Calculated properties

According to r2SCAN, ZrPdSi in F-43m has a theoretical band gap of 0.86 eV.
At the r2SCAN level, Ba2AuO3 in C2/m shows an electron effective mass of 0.58 electron masses.
According to r2SCAN+rVV10, CuMg2BSe4 in Pc has a formation energy of -0.77 eV per atom.
At the r2SCAN level, K2OsO2Cl4 in I4/mmm (element: O, hole: whole) shows a distance of the first peak above the first inflection of 0.3 eV.
At the PBEsol level, beryllium in P63/mmc shows a density of 1.904 g/cm³, a mean distance to the nearest neighbour of 2.204 Å, a lattice constant a of 2.261 Å, a lattice constant c of 3.551 Å and a mean distance from the Be site to its 12 nearest neighbours of 2.232 Å. As measured, Be (P63/mmc) has a density of 1.85 g/cm³ (α) and a = 2.286, c = 3.583 Å (hcp, 291 K).
According to r2SCAN, SrCd2Sb2 in P-3m1 has a formation energy of -0.65 eV per atom.
According to r2SCAN, Sr2Ag(BO3)2 in C2/m has a largest atomic moment of 0.32 μB, a magnetisation of 0.00 T and a lead of parallel spins over the best other order of -31 meV per magnetic atom.
According to r2SCAN, CsVO3 in Pbcm has a formation energy of -2.56 eV per atom.